DFT results

| crystal | symmetry | case | method | remark | result |
|---|---|---|---|---|---|
| VY₃O₆ | Cmc2₁ | - | r²SCAN+U | - | bulk modulus 131 GPa |
| FeScBa₂O₆ | P4/mmm | magnetic moments in a 120° spiral | BLYP | doubtful | energy relative to the parallel start 58.23 meV per Fe atom |
| HfMn₃SrN₅ | Cmcm | - | r²SCAN | - | largest atomic moment 3.24 μB; magnetisation 0.00 T; size of the spin polarisation at Fermi level 0.00 %; lead of parallel spins over the best other order -170 meV per magnetic atom |
| CoBaN₃ | C2/m | - | r²SCAN | - | gap slope with pressure -35.0 meV/GPa; calculated gap slope with log volume 1.43 eV; calculated least direct gap slope with log volume 1.40 eV; log moment slope with log volume 1.17; hydrostatic bulk modulus 40.9 GPa |
| CuPd₄La | Cmmm | - | r²SCAN | - | shear modulus 44.8 GPa; Young's modulus 121 GPa; Poisson ratio 0.35; density 9.78 g/cm³; hydrostatic bulk modulus 134 GPa; universal anisotropy index 0.30 |
| CuPt₃Pd₄ | C2/m | - | r²SCAN | - | formation energy -0.05 eV per atom |
| Rb₂PoTe₃O₁₂ | R-3m | - | r²SCAN | - | energy above hull 0.0 meV/atom; cohesive energy 3.78 eV/atom; density 5.58 g/cm³; formation energy with spin-orbit coupling -1.247 eV/atom |
| RbP2Po | P21/m | - | r²SCAN+rVV10 | - | energy above hull 7 meV/atom; cohesive energy 3.06 eV/atom; density 4.76 g/cm³; formation energy with spin-orbit coupling -0.449 eV/atom |